Calculated properties

β-CsBiS2 by r²SCAN -> theoretical band gap 1.9 eV; vs measured: band gap = 1.43 eV (β, CsSbS2 type)
monoclinic Ge3S5Se (Cm, No. 8), +3% biaxial strain in (001), no Poisson relaxation by r2SCAN+rVV10 -> energy relative to the unstrained cell 11.85 meV/atom, mean in-plane stress, positive in tension 2.850 GPa
orthorhombic MgCl2·H2O (Pnma, No. 62) by r2SCAN and r2SCAN+rVV10 -> static permittivity 6
trigonal Ti3Ni4Al2 (P-3m1, No. 164) by r²SCAN -> interband ε2 (0.5 eV) 83, interband ε2 (0.75 eV) 49, interband ε2 (1 eV) 33, interband ε2 (1.25 eV) 31, interband ε2 (1.5 eV) 25, interband ε2 (2 eV) 18
monoclinic Tl3VBr7 (C2, No. 5) by r2SCAN+U+rVV10 -> volume 31 Å³/atom
monoclinic Pt8InAl2 (C2/m, No. 12) by r²SCAN -> unscreened plasma energy of free electrons 3.96 eV, least unscreened plasma energy over polarisations 3.54 eV, lowest plasmon 22.81 eV, plasmonic quality −ε1/ε2 at 633 nm 0.33, sunlight absorbed by an opaque piece 36 %, daylight through a 10 nm film 22 %
Cs2GeSe4 (P-1), neutral Cs vacancy (site 1 of 2), 28-atom cell, from the pure elements by GGA-PBEsol -> defect formation energy 3.6 eV
tetragonal CaIr2P (I41/amd, No. 141) by r²SCAN -> colour CIELAB (L*) 78, colour CIELAB (a*) -1, colour CIELAB (b*) 3, colour CIELAB (C*) 3
tetragonal V2In (I4/mmm, No. 139), biaxially strained by -2% in the (001) plane by r²SCAN -> lowest optical phonon at the zone centre (negative if imaginary) 166.4 cm⁻¹
Ba2SrPbSe4 (P2/m) by GGA-PBEsol (remark: doubtful) -> hole mass (harmonic mean over directions) 0.573 m_e
tetragonal MgAu2Sb (P4/mmm, No. 123) by r²SCAN -> interband ε2 (0.5 eV) 18, interband ε2 (0.75 eV) 17, interband ε2 (1 eV) 28, interband ε2 (1.25 eV) 27, interband ε2 (1.5 eV) 23, interband ε2 (2 eV) 26
tetragonal CaInN (P4/nmm, No. 129) by HSE -> theoretical band gap with spin-orbit coupling 0.00 eV
orthorhombic potassium niobium oxide (KNbO3) (Amm2, No. 38), Sn(Nb) center, 1 out of 8 by MS0 (remark: doubtful: it includes the strain energy of another functional's geometry) -> substitution energy 6.1 eV
rhombohedral Li7Mg6 (R-3m, No. 166) by r²SCAN -> energy of formation 0.0 eV/atom
orthorhombic Ba2SnP2 (Immm, No. 71) by MACE-MPA-0 (machine-learned potential) -> energy of formation -0.7 eV/atom
CaNiIn4 (Cmcm) by r²SCAN -> electron phonon coupling lambda 0.31, three lowest branches share of lambda 17 %, superconducting temperature 0.00 K, superconducting temperature anisotropic 0.00 K, Sommerfeld coefficient with phonon enhancement 6.1 mJ/(K² mol of formula units), states of both spins at Fermi level 0.33 per eV per atom